Computed values

crystal	space group	system	functional	remark	result
HfFeNi6	P4/mmm	+1% uniaxial strain along [001]	PBEsol+DMFT	-	largest lasting moment of a d shell in the paramagnet 2.673 μB; largest instantaneous moment of a d shell 2.851 μB
VCo5Ga6	Immm	biaxial ε∥ = +1%, (010) plane	PBEsol+DMFT	-	largest lasting moment of a d shell in the paramagnet 1.838 μB; largest instantaneous moment of a d shell 2.497 μB
PbNiC2O6	R-3m	at 2.5 GPa	PBEsol+DMFT	-	largest lasting moment of a d shell in the paramagnet 1.859 μB; largest instantaneous moment of a d shell 1.897 μB
Co2PtCu	Pmmm	-	PBEsol+DMFT	-	largest lasting moment of a d shell in the paramagnet 1.251 μB; largest instantaneous moment of a d shell 1.755 μB; mass enhancement of the quasiparticles 3.238
hexagonal Ti3Sn	-	Ta substituting for Sn (TaSn), sublattice concentration 1/6	PBEsol+DMFT	-	largest lasting moment of a d shell in the paramagnet 0.286 μB; largest instantaneous moment of a d shell 1.702 μB
gamma-MoC	P-6m2	-	PBEsol+DMFT	-	largest lasting moment of a d shell in the paramagnet 0.072 μB; largest instantaneous moment of a d shell 1.704 μB; mass enhancement of the quasiparticles 1.061
Sr2Cu2CoO2Se2	I4/mmm	-	PBEsol+DMFT	-	largest lasting moment of a d shell in the paramagnet 2.831 μB; largest instantaneous moment of a d shell 2.874 μB
CaRhN	P42/mmc	-	PBEsol+DMFT	-	largest lasting moment of a d shell in the paramagnet 0.109 μB; largest instantaneous moment of a d shell 1.233 μB; mass enhancement of the quasiparticles 1.125
AgMnI4	C2	-	PBEsol+DMFT	not the ground state	largest lasting moment of a d shell in the paramagnet 4.486 μB; largest instantaneous moment of a d shell 4.555 μB
Ta2WVS8	P3m1	-	PBEsol+DMFT	-	largest lasting moment of a d shell in the paramagnet 0.601 μB; largest instantaneous moment of a d shell 1.852 μB
Zn3Ir3Co2	Pmmm	(1,1) superlattice	PBEsol+DMFT	-	largest lasting moment of a d shell in the paramagnet 1.013 μB; largest instantaneous moment of a d shell 1.649 μB; mass enhancement of the quasiparticles 2.024
Ba2ZrMoO6	I4/mmm	-	PBEsol+DMFT	-	largest lasting moment of a d shell in the paramagnet 1.620 μB; largest instantaneous moment of a d shell 2.093 μB
MnPb4	Fmmm	-	PBEsol+DMFT	not the ground state	largest lasting moment of a d shell in the paramagnet 3.324 μB; largest instantaneous moment of a d shell 3.494 μB
Sn2TiO4	P42/mbc	As substituting for O (next to 1 Sn and 2 Ti), 1 in 16	PBEsol+DMFT	-	largest lasting moment of a d shell in the paramagnet 0.000 μB; largest instantaneous moment of a d shell 1.214 μB
iron monosulfide	P63/mmc	-	PBEsol+DMFT	-	largest lasting moment of a d shell in the paramagnet 0.482 μB; largest instantaneous moment of a d shell 1.725 μB; mass enhancement of the quasiparticles 1.620
Mg2CrTaN4	P2/m	-	PBEsol+DMFT	-	largest lasting moment of a d shell in the paramagnet 2.796 μB; largest instantaneous moment of a d shell 3.034 μB